DFT results

crystal & space group & method & ⟨d⟩ from the Hg site to its 6 NNs [angstrom] \\
\hline
Hg$_{8}$Cd$_{2}$SeS$_{5}$Te$_{4}$ & No. 8 & GGA-PBEsol & 3.049 \\